First-principles data

Task: estimate the DFT (r2SCAN) result for CaAg3 (R-3m).
Answer: absorption of a small sphere in water (400 to 700 nm) 57 μm²/μm³ and absorption of a small sphere in water (700 to 1350 nm) 1.9 μm²/μm³

Task: estimate the DFT (r2SCAN) result for palladium telluride (Pd7Te) (Fm-3m).
Answer: absorption of a small sphere in water (400 to 700 nm) 16 μm²/μm³ and absorption of a small sphere in water (700 to 1350 nm) 3.3 μm²/μm³

Task: estimate the DFT (r2SCAN) result for the Sr-Mg-Zn compound SrMg3Zn2 (C2/m).
Answer: absorption of a small sphere in water (400 to 700 nm) 18 μm²/μm³ and absorption of a small sphere in water (700 to 1350 nm) 3.7 μm²/μm³

Q: What does DFT (r2SCAN) give for the Y-Pd-Al compound Y2PdAl (P4/mmm)?
A: The absorption of a small sphere in water (400 to 700 nm) is 20 μm²/μm³ and the absorption of a small sphere in water (700 to 1350 nm) is 8.4 μm²/μm³.

Q: What does DFT (r2SCAN) give for the Sr-Y-Sn compound Sr3YSn12 (P4/mmm)?
A: The absorption of a small sphere in water (400 to 700 nm) is 11 μm²/μm³ and the absorption of a small sphere in water (700 to 1350 nm) is 2.0 μm²/μm³.

Task: estimate the DFT (r2SCAN) result for terbium cobalt boride (TbCo4B) (P6/mmm).
Answer: absorption of a small sphere in water (400 to 700 nm) 15 μm²/μm³ and absorption of a small sphere in water (700 to 1350 nm) 4.2 μm²/μm³

Q: What does DFT (r2SCAN) give for WFeNi2 (I-4m2)?
A: The absorption of a small sphere in water (400 to 700 nm) is 7.3 μm²/μm³ and the absorption of a small sphere in water (700 to 1350 nm) is 3.7 μm²/μm³.

Q: What does DFT (r2SCAN) give for titanium vanadium boride (TiV2B4) (Immm)?
A: The absorption of a small sphere in water (400 to 700 nm) is 13 μm²/μm³ and the absorption of a small sphere in water (700 to 1350 nm) is 4.6 μm²/μm³.

Task: estimate the DFT (r2SCAN) result for the Hf-Ti-Ni compound Hf2TiNi2 (Immm).
Answer: absorption of a small sphere in water (400 to 700 nm) 16 μm²/μm³ and absorption of a small sphere in water (700 to 1350 nm) 4.5 μm²/μm³

Task: estimate the DFT (r2SCAN) result for ordered W1.5Mo1.5Al (R32).
Answer: absorption of a small sphere in water (400 to 700 nm) 9.2 μm²/μm³ and absorption of a small sphere in water (700 to 1350 nm) 3.5 μm²/μm³

Task: estimate the DFT (r2SCAN) result for lutetium manganese germanide (LuMn2Ge2) (I4/mmm).
Answer: absorption of a small sphere in water (400 to 700 nm) 14 μm²/μm³ and absorption of a small sphere in water (700 to 1350 nm) 5.7 μm²/μm³

Task: estimate the DFT (r2SCAN) result for the Mg-Pt-Ag-In compound MgPtAgIn (F-43m).
Answer: absorption of a small sphere in water (400 to 700 nm) 24 μm²/μm³ and absorption of a small sphere in water (700 to 1350 nm) 2.0 μm²/μm³

Task: estimate the DFT (r2SCAN) result for La2PdPt3Sn2 (P3m1).
Answer: absorption of a small sphere in water (400 to 700 nm) 20 μm²/μm³ and absorption of a small sphere in water (700 to 1350 nm) 8.6 μm²/μm³

Task: estimate the DFT (r2SCAN) result for lanthanum ruthenium silicide (La2Ru3Si5) (Ibam).
Answer: absorption of a small sphere in water (400 to 700 nm) 13 μm²/μm³ and absorption of a small sphere in water (700 to 1350 nm) 5.2 μm²/μm³

Task: estimate the DFT (r2SCAN) result for rhodium indium tin sulfide (Rh3InSnS2) (R-3m).
Answer: absorption of a small sphere in water (400 to 700 nm) 15 μm²/μm³ and absorption of a small sphere in water (700 to 1350 nm) 3.6 μm²/μm³

Q: What does DFT (r2SCAN) give for the W-Cr compound WCr3 (Fm-3m)?
A: The absorption of a small sphere in water (400 to 700 nm) is 6.3 μm²/μm³ and the absorption of a small sphere in water (700 to 1350 nm) is 1.9 μm²/μm³.

Q: What does DFT (r2SCAN) give for calcium iron zinc nitride (Ca2FeZnN) (P4/mmm)?
A: The absorption of a small sphere in water (400 to 700 nm) is 27 μm²/μm³ and the absorption of a small sphere in water (700 to 1350 nm) is 11 μm²/μm³.

Q: What does DFT (r2SCAN) give for CsCl-type HgLu (Pm-3m)?
A: The absorption of a small sphere in water (400 to 700 nm) is 16 μm²/μm³ and the absorption of a small sphere in water (700 to 1350 nm) is 8.1 μm²/μm³.

Task: estimate the DFT (r2SCAN) result for the Y-Cu-Au-Zn compound YCuAu4Zn2 (R-3m).
Answer: absorption of a small sphere in water (400 to 700 nm) 24 μm²/μm³ and absorption of a small sphere in water (700 to 1350 nm) 3.0 μm²/μm³

Q: What does DFT (r2SCAN) give for Mg5Ag6 (Immm)?
A: The absorption of a small sphere in water (400 to 700 nm) is 12 μm²/μm³ and the absorption of a small sphere in water (700 to 1350 nm) is 1.8 μm²/μm³.

Task: estimate the DFT (r2SCAN) result for SrCa4Al5Sn (P-6m2).
Answer: absorption of a small sphere in water (400 to 700 nm) 16 μm²/μm³ and absorption of a small sphere in water (700 to 1350 nm) 5.2 μm²/μm³

Q: What does DFT (r2SCAN) give for Ca3Rh2 (R-3)?
A: The absorption of a small sphere in water (400 to 700 nm) is 21 μm²/μm³ and the absorption of a small sphere in water (700 to 1350 nm) is 6.6 μm²/μm³.

Task: estimate the DFT (r2SCAN) result for the Ti-Rh compound TiRh3 (P63/mmc).
Answer: absorption of a small sphere in water (400 to 700 nm) 5.5 μm²/μm³ and absorption of a small sphere in water (700 to 1350 nm) 3.2 μm²/μm³

Task: estimate the DFT (r2SCAN) result for europium nickel hydride (EuNiH3) (Pm-3m).
Answer: absorption of a small sphere in water (400 to 700 nm) 20 μm²/μm³ and absorption of a small sphere in water (700 to 1350 nm) 21 μm²/μm³

Q: What does DFT (r2SCAN) give for niobium gallium germanide (Nb5GaGe2) (I4/mcm)?
A: The absorption of a small sphere in water (400 to 700 nm) is 12 μm²/μm³ and the absorption of a small sphere in water (700 to 1350 nm) is 4.9 μm²/μm³.

Task: estimate the DFT (r2SCAN) result for Sc4RhCu2Ag (R-3m).
Answer: absorption of a small sphere in water (400 to 700 nm) 25 μm²/μm³ and absorption of a small sphere in water (700 to 1350 nm) 8.1 μm²/μm³

Task: estimate the r²SCAN+rVV10 result for calcium yttrium antimonide (CaY2Sb2) (P4/mbm).
Answer: absorption of a small sphere in water (400 to 700 nm) 13 μm²/μm³ and absorption of a small sphere in water (700 to 1350 nm) 6.2 μm²/μm³

Task: estimate the DFT (r2SCAN) result for hafnium rhodium germanide (Hf2RhGe2) (P4/mbm).
Answer: absorption of a small sphere in water (400 to 700 nm) 11 μm²/μm³ and absorption of a small sphere in water (700 to 1350 nm) 3.8 μm²/μm³

Task: estimate the DFT (r2SCAN) result for the Y-Rh-Zn-Ga compound Y2Rh5Zn2Ga (P4/mbm).
Answer: absorption of a small sphere in water (400 to 700 nm) 19 μm²/μm³ and absorption of a small sphere in water (700 to 1350 nm) 5.3 μm²/μm³

Task: estimate the DFT (r2SCAN) result for the Rh-Ir-Pt compound Rh3Ir3Pt (R-3).
Answer: absorption of a small sphere in water (400 to 700 nm) 6.7 μm²/μm³ and absorption of a small sphere in water (700 to 1350 nm) 1.6 μm²/μm³

Task: estimate the DFT (r2SCAN) result for Sr2Mg2In3 (Cmcm).
Answer: absorption of a small sphere in water (400 to 700 nm) 18 μm²/μm³ and absorption of a small sphere in water (700 to 1350 nm) 7.1 μm²/μm³

Q: What does DFT (r2SCAN) give for barium iron hydride (BaFe2H6) (P6/mmm)?
A: The absorption of a small sphere in water (400 to 700 nm) is 18 μm²/μm³ and the absorption of a small sphere in water (700 to 1350 nm) is 8.7 μm²/μm³.